DFT results

crystal & space group & functional & total spin moment [μB/formula unit] \\
\hline
Pb2TiTcO6 & C2/m & hybrid DFT (HSE06) & 0.00 \\
Pb$_{2}$PoBr$_{2}$ & R$\bar{3}$m & rev-vdW-DF2 & 0.00 \\